Computed values

We ran DFT-PBEsol on ZnHgSTe in R3m and found that its conventional cell volume (hexagonal axes, 12 atoms) is 317.9 Å³.
We ran r2SCAN+D3(BJ)-ATM on MgGeBi2 in I-42d and found that its conventional cell volume is 542.3 Å³ and its number of atoms in the cell is 16.
When BaSrZrTiO6 in F-43m is calculated with PBE+U, the conventional cell volume is 548.0 Å³ and the number of formula units Z is 4.
We ran DFT-PBEsol on ordered LaAs0.5Sb0.5 in C2/m and found that its conventional cell volume (8 atoms) is 248.8 Å³ and its volume per atom is 31.10 Å³.
We ran DFT-PBE on zinc-blende ZnS in F-43m and found that its conventional cell volume is 161.0 Å³ and its number of formula units Z is 4.
We ran optB86b-vdW on filled skutterudite PrFe4P12 and found that its conventional cell volume is 475.0 Å³, its number of formula units Z is 2 and its volume per atom is 13.97 Å³.
When AuCu5Sn6 in C2/m is calculated with PET-MAD-S 1.6 (machine-learned potential), the conventional cell volume is 465.7 Å³ and the number of formula units Z is 2.
When LaScAs2Te2 in Pmn21 is calculated with DFT-PBEsol, the conventional cell volume (Z = 2) is 294.5 Å³ and the volume per atom is 24.54 Å³.
When Cu2BeGeSe4 in I-4 is calculated with DFT (r2SCAN), the conventional cell volume (16 atoms) is 324.0 Å³ and the volume per atom is 20.25 Å³.
When Si3(BO3)4 in I-43d is calculated with DFT (r2SCAN), the conventional cell volume (Z = 4) is 1053 Å³.
We ran PW91 on cubic aluminium nitride in F-43m and found that its conventional cell volume is 85.73 Å³ and its number of atoms in the cell is 8.
When Al4As3P in P-43m is calculated with DFT-PBE, the conventional cell volume is 182.7 Å³, the number of formula units Z is 1 and the volume per atom is 22.84 Å³.
When Rb2ZnGeSe4 in P42/mcm is calculated with DFT (r2SCAN), the conventional cell volume (Z = 2) is 439.0 Å³.
When InGa2Se3 in C2/m is calculated with PET-OMAD-S+D3(BJ) (machine-learned potential), the conventional cell volume is 576.1 Å³ and the number of formula units Z is 4.
We ran HISS+SOC on Ni3CoInBi in P-6m2 and found that its conventional cell volume is 82.71 Å³ and its number of formula units Z is 1.
We ran DFT (r2SCAN) on MoBe4 in I4/mmm and found that its conventional cell volume is 91.70 Å³ and its number of formula units Z is 2.